{"compound": "Ag3BaSi", "space_group": "R3m", "method": "HSE06", "unit cell volume (hexagonal axes) [Å³]": 363.3, "number of atoms in the cell": 15, "volume per atom [Å³]": 24.22}
{"compound": "As2Au2BaCd", "space_group": "P-3m1", "method": "PET-OMat-S (machine-learned potential)", "unit cell volume [Å³]": 144.4, "number of formula units Z": 1}